Simulation summary

r2SCAN gives CrCmPoO6 (space group P-31c) an E_above_hull of 137 meV per atom, an E_coh of 4.98 eV per atom, a D_calc of 8.25 g/cm3, a net magnetic moment of 0.00 μB per formula unit and a DFT+SOC formation energy of -1.948 eV per atom.

r2SCAN+SOC predicts that holes in NdOCl (space group P4/nmm) has a Seebeck coefficient α for a doping density of 1e+18/cm³ at 900 K of 873 μV K⁻¹, a Seebeck coefficient α for a doping density of 1e+19/cm³ at 900 K of 675 μV K⁻¹, a Seebeck coefficient α for a doping density of 1e+20/cm³ at 900 K of 476 μV K⁻¹ and a Seebeck coefficient α for a doping density of 1e+21/cm³ at 900 K of 278 μV K⁻¹.

r2SCAN predicts that CrPt4 (space group I4/m) (on the lattice of CrRh4) has an electronic density of states near the Fermi level (within about 0.2 eV) of 1.074 states/eV per atom.

r2SCAN gives AuAgPt2 (space group C2/m) an imaginary part of the interband dielectric function at 3 eV of 9.6 and an imaginary part of the interband dielectric function at 5 eV of 5.8.

r2SCAN predicts that Zr3Hf4N8 (space group C2/m) has a bulk elastic modulus of 243 GPa.

r2SCAN with HSE06 band edges predicts that S vacancy in Cd3BeS4 (space group I-42m) has an E_ZPL (hole capture, initial charge +1) of 1.60 eV, a relaxation energy for hole capture in charge state +1 of 1.31 eV, an average phonon energy for hole capture in charge state +1 of 14 meV, a Huang–Rhys factor (lower bound) for hole capture in the +1 charge state of 94.4 and a classical barrier ΔE_b for non-radiative hole capture in the +1 charge state of 0.02 eV.

r2SCAN+rVV10 gives Cs2RbGaBi2 (space group Ibam) an E_above_hull of 22 meV per atom, an E_coh of 2.23 eV per atom, a D_calc of 5.23 g/cm3 and a DFT+SOC formation energy of -0.473 eV per atom.

r2SCAN gives La2Ir3CuSb4 (space group P-4m2) a reflection dip wavelength λ_dip of 560 nm and a dip reflectivity R_dip of 38 %.

HSE06 gives In vacancy in Ag2InBS4 (space group I-4) (remark: further charges may be stable) a (+1/-1) defect level above the top of the valence band of 0.97 eV, a (+1/-1) defect level below the bottom of the conduction band of 1.18 eV, a (-1/-3) defect level above the top of the valence band of 1.22 eV and a (-1/-3) defect level below the bottom of the conduction band of 0.93 eV.

r2SCAN gives BiZnO3 (space group R3) a Raman shift Δν̃ of the most intense peak of 579 1/cm, a percentage contribution of the strongest mode to the total integrated Raman intensity of 46, a Raman scattering efficiency of the most intense mode of 9100 ×10⁻⁹ per cm per sr, a total Raman scattering efficiency of 20000 ×10⁻⁹ per cm per sr and an average electronic dielectric constant of 6.46.

r2SCAN gives AlCo2Y (space group Pmma) a N(E_F) of 0.64 per eV per atom.

r2SCAN predicts that VSi2 deposited on InAlAs2(001) has an interfacial energy σ of 1.59 J/m².

r2SCAN predicts that Co6Fe3Al2In (space group Immm) (-2.25% uniaxial strain along [100]) has a magnetic moment of 1.28 μB per atom.

r2SCAN gives Sc2GeSe (space group R-3m) a bulk elastic modulus of 80 GPa.

r2SCAN+rVV10 predicts that PuI2F4 (space group P-1) has a magnetic moment of 0.62 μB per atom.

r2SCAN+rVV10 predicts that R-3m YOF(0001) on P41212 SiO2(101) has a d_min (film–substrate) of 1.60 Å and an interfacial dipole of -2.79 eV.